Computed values

r²SCAN+U gives Sr16V8O31 (No. 1) a second-order elastic constant C11 of 225 GPa, a second-order elastic constant C12 of 76.9 GPa, a second-order elastic constant C13 of 78.8 GPa, a second-order elastic constant C22 of 213 GPa, a second-order elastic constant C23 of 77.3 GPa and a second-order elastic constant C33 of 212 GPa.
r²SCAN+rVV10 gives BiNiIn2S6 (No. 11) a second-order elastic constant C44 of 24.2 GPa, a second-order elastic constant C55 of 13.6 GPa, a second-order elastic constant C66 of 12.0 GPa, a second-order elastic constant C15 of 8.3 GPa, a second-order elastic constant C25 of -1.6 GPa and a second-order elastic constant C35 of -2.5 GPa.
r²SCAN predicts that Sc3SeS2 (No. 71) has a second-order elastic constant C11 of 165 GPa, a second-order elastic constant C12 of 33.1 GPa, a second-order elastic constant C13 of 95.6 GPa, a second-order elastic constant C22 of 237 GPa, a second-order elastic constant C23 of 32.6 GPa and a second-order elastic constant C33 of 168 GPa.
r²SCAN predicts that CuTi2O2(PO4)2 (No. 14) has a second-order elastic constant C11 of 136 GPa, a second-order elastic constant C12 of 105 GPa, a second-order elastic constant C13 of 83.6 GPa, a second-order elastic constant C22 of 165 GPa, a second-order elastic constant C23 of 92.3 GPa and a second-order elastic constant C33 of 190 GPa.
r²SCAN+rVV10 gives BaSr5As4 (No. 12) a second-order elastic constant C44 of 20.7 GPa, a second-order elastic constant C55 of 7.6 GPa, a second-order elastic constant C66 of 28.5 GPa, a second-order elastic constant C15 of 3.5 GPa, a second-order elastic constant C25 of -1.2 GPa and a second-order elastic constant C35 of 1.2 GPa.
r²SCAN predicts that Ta2VMn (No. 123) has a second-order elastic constant C11 of 358 GPa, a second-order elastic constant C12 of 131 GPa, a second-order elastic constant C13 of 98.2 GPa, a second-order elastic constant C44 of 88.1 GPa and a second-order elastic constant C66 of 80.5 GPa.
r²SCAN gives Pd4Pt3 (No. 12) a second-order elastic constant C44 of 20.9 GPa, a second-order elastic constant C55 of 60.2 GPa, a second-order elastic constant C66 of 25.3 GPa, a second-order elastic constant C15 of 1.8 GPa, a second-order elastic constant C25 of -13.9 GPa and a second-order elastic constant C35 of 2.0 GPa.
r²SCAN predicts that MgZn2-type CeOs2 has a second-order elastic constant C11 of 278 GPa, a second-order elastic constant C12 of 230 GPa, a second-order elastic constant C13 of 177 GPa, a second-order elastic constant C33 of 253 GPa and a second-order elastic constant C44 of 21.0 GPa.
r²SCAN gives NdZnAsO (P4/nmm) a second-order elastic constant C11 of 182 GPa, a second-order elastic constant C12 of 38.7 GPa, a second-order elastic constant C13 of 43.8 GPa, a second-order elastic constant C33 of 108 GPa, a second-order elastic constant C44 of 29.1 GPa and a second-order elastic constant C66 of 42.9 GPa.
r²SCAN+rVV10 gives SbSe2 (C2/m) a second-order elastic constant C46 of 8.7 GPa.
r²SCAN+rVV10 predicts that Sr2ZnBiAs (No. 36) has a second-order elastic constant C11 of 103 GPa, a second-order elastic constant C12 of 25.7 GPa, a second-order elastic constant C13 of 16.9 GPa, a second-order elastic constant C22 of 70.2 GPa, a second-order elastic constant C23 of 16.4 GPa and a second-order elastic constant C33 of 61.1 GPa.
r²SCAN predicts that Cs2NaCo(CN)6 (P21/c) has a second-order elastic constant C46 of 0.4 GPa.
r²SCAN gives Fe5AlSi4 (No. 123) a second-order elastic constant C11 of 491 GPa, a second-order elastic constant C12 of 144 GPa, a second-order elastic constant C13 of 143 GPa, a second-order elastic constant C33 of 478 GPa, a second-order elastic constant C44 of 146 GPa and a second-order elastic constant C66 of 152 GPa.
r²SCAN+U predicts that AlW3O8 (No. 2) has a second-order elastic constant C45 of -8.3 GPa, a second-order elastic constant C46 of -21.1 GPa and a second-order elastic constant C56 of 2.9 GPa.
r²SCAN gives RhTaO4 (No. 65) a second-order elastic constant C44 of 64.8 GPa, a second-order elastic constant C55 of 145 GPa and a second-order elastic constant C66 of 15.1 GPa.
r²SCAN+rVV10 predicts that BaAg2SiTe2Se2 (No. 5) has a second-order elastic constant C11 of 62.6 GPa, a second-order elastic constant C12 of 28.2 GPa, a second-order elastic constant C13 of 30.9 GPa, a second-order elastic constant C22 of 41.7 GPa, a second-order elastic constant C23 of 33.9 GPa and a second-order elastic constant C33 of 64.0 GPa.
r²SCAN predicts that Zr3Fe (No. 12) has a second-order elastic constant C46 of -0.4 GPa.
r²SCAN+rVV10 predicts that C9H7ClN2S2 (No. 4) has a second-order elastic constant C46 of 0.7 GPa.
r²SCAN predicts that ErCo(CN)6 (No. 194) has a second-order elastic constant C11 of 64.6 GPa, a second-order elastic constant C12 of 49.6 GPa, a second-order elastic constant C13 of 57.6 GPa, a second-order elastic constant C33 of 82.3 GPa and a second-order elastic constant C44 of 43.4 GPa.
r²SCAN gives Y6RhGa2 (No. 189) a second-order elastic constant C11 of 92.0 GPa, a second-order elastic constant C12 of 53.2 GPa, a second-order elastic constant C13 of 49.0 GPa, a second-order elastic constant C33 of 95.4 GPa and a second-order elastic constant C44 of 40.2 GPa.
r²SCAN gives Ca4N2Se (Cmcm) a second-order elastic constant C44 of 43.3 GPa, a second-order elastic constant C55 of 33.5 GPa and a second-order elastic constant C66 of 36.6 GPa.
r²SCAN+rVV10 gives C16H20Cl2CuN4O10 (P-1) a second-order elastic constant C44 of 8.1 GPa, a second-order elastic constant C55 of 7.9 GPa, a second-order elastic constant C66 of 9.0 GPa, a second-order elastic constant C14 of 0.8 GPa, a second-order elastic constant C15 of -2.6 GPa and a second-order elastic constant C16 of 3.4 GPa.
r²SCAN predicts that BaAg(SeO4)2 (No. 2) has a second-order elastic constant C11 of 108 GPa, a second-order elastic constant C12 of 37.3 GPa, a second-order elastic constant C13 of 39.2 GPa, a second-order elastic constant C22 of 72.7 GPa, a second-order elastic constant C23 of 32.6 GPa and a second-order elastic constant C33 of 55.2 GPa.
r²SCAN+rVV10 predicts that monoclinic GaTe (No. 12) has a second-order elastic constant C44 of 13.1 GPa, a second-order elastic constant C55 of 12.2 GPa, a second-order elastic constant C66 of 18.8 GPa, a second-order elastic constant C15 of 6.5 GPa, a second-order elastic constant C25 of 5.7 GPa and a second-order elastic constant C35 of 10.2 GPa.
r²SCAN+U gives CaCo4O8 (No. 12) a second-order elastic constant C11 of 258 GPa, a second-order elastic constant C12 of 85.5 GPa, a second-order elastic constant C13 of 198 GPa, a second-order elastic constant C22 of 451 GPa, a second-order elastic constant C23 of 117 GPa and a second-order elastic constant C33 of 320 GPa.
r²SCAN predicts that Ba2SrMoO6 (No. 12) has a second-order elastic constant C46 of -7.2 GPa.
r²SCAN predicts that Sc3AsTe2 (No. 12) has a second-order elastic constant C44 of 55.5 GPa, a second-order elastic constant C55 of 55.1 GPa, a second-order elastic constant C66 of 44.9 GPa, a second-order elastic constant C15 of -15.3 GPa, a second-order elastic constant C25 of 16.2 GPa and a second-order elastic constant C35 of 0.9 GPa.
r²SCAN predicts that Ba2Mg7F18 (P-1) has a second-order elastic constant C11 of 138 GPa, a second-order elastic constant C12 of 54.9 GPa, a second-order elastic constant C13 of 53.0 GPa, a second-order elastic constant C22 of 138 GPa, a second-order elastic constant C23 of 51.2 GPa and a second-order elastic constant C33 of 118 GPa.
r²SCAN gives LaScW2C3 (No. 8) a second-order elastic constant C46 of -10.0 GPa.
r²SCAN+U predicts that CrTa2O5N (No. 4) has a second-order elastic constant C11 of 297 GPa, a second-order elastic constant C12 of 198 GPa, a second-order elastic constant C13 of 153 GPa, a second-order elastic constant C22 of 297 GPa, a second-order elastic constant C23 of 154 GPa and a second-order elastic constant C33 of 456 GPa.
r²SCAN gives PdCu6Sn (No. 187) a second-order elastic constant C11 of 200 GPa, a second-order elastic constant C12 of 137 GPa, a second-order elastic constant C13 of 104 GPa, a second-order elastic constant C33 of 244 GPa and a second-order elastic constant C44 of 36.2 GPa.
r²SCAN+U predicts that K2FeF5 (No. 12) has a second-order elastic constant C46 of 0.8 GPa.